{"compound": "PoCl", "space_group": "No. 12", "method": "DFT-LDA", "remark": "doubtful: it relaxed to a cell whose proportions differ from the given one's by over 8%", "unit-cell volume [Å³]": 445.8, "number of atoms in the cell": 16, "volume per atom [Å³]": 27.86}
{"compound": "InScAl2N4", "space_group": "Pmm2", "method": "DFT (PBE)", "volume of the conventional unit cell [Å³]": 97.07, "number of formula units Z": 1}
{"compound": "NbHf2Si", "space_group": "No. 123", "method": "HSE06 hybrid DFT", "unit-cell volume (Z = 1) [Å³]": 74.28}
{"compound": "germanium", "space_group": "No. 206", "method": "HISS", "unit cell volume [Å³]": 330.8, "number of atoms in the cell": 16}
{"compound": "CuLaO3", "space_group": "No. 167", "method": "r2SCAN meta-GGA", "cell volume V (hexagonal axes, Z = 6) [Å³]": 344.2, "volume per atom [Å³]": 11.47}
{"compound": "AcSbTe", "space_group": "No. 129", "method": "rev-vdW-DF2", "unit cell volume (Z = 2) [Å³]": 201.6}
{"compound": "Fe2CuKO4", "space_group": "No. 7", "method": "r2SCAN meta-GGA", "unit cell volume [Å³]": 236.3, "number of atoms in the cell": 16}
{"compound": "Rh2CaSr7O12", "space_group": "No. 155", "method": "r2SCAN meta-GGA", "unit cell volume (hexagonal axes, 66 atoms) [Å³]": 953.7}
{"compound": "AlAg5", "space_group": "No. 164", "method": "PET-OMat-S (machine-learned potential)", "unit cell volume (6 atoms) [Å³]": 105.0, "volume per atom [Å³]": 17.50}
{"compound": "RuTi2O6", "space_group": "No. 141", "method": "r2SCAN meta-GGA", "volume of the unit cell [Å³]": 418.7, "number of atoms in the cell": 36}
{"compound": "MgZn3O4", "space_group": "Cmc21", "method": "MACE-MPA-0 (machine-learned potential)", "unit-cell volume (32 atoms) [Å³]": 394.7}
{"compound": "PtK2O2", "space_group": "No. 71", "method": "r2SCAN+rVV10", "conventional cell volume [Å³]": 168.4, "number of atoms in the cell": 10, "volume per atom [Å³]": 16.84}